## Sc3CuO [P4/mbm]
r²SCAN results
nearest neighbours (Sc–O): 2.18 Å
nearest neighbours (Sc–Cu): 2.78 Å

## Rb2KCdF6 [P21/c, #14]
r²SCAN results
nearest neighbours (Cd–F): 2.13 Å
nearest neighbours (K–F): 2.53 Å
nearest neighbours (Rb–F): 2.83 Å